DFT results

- monoclinic LaBa5 (P2/m): r2SCAN E_f 0.09 eV atom⁻¹